Formula & Space group & Functional & Percent change of axes for 1 percent of volume (a) & Percent change of axes for 1 percent of volume (c) \\
\hline
Fe2Co3 & I4/mmm & r2SCAN meta-GGA & 0.34 & 0.33 \\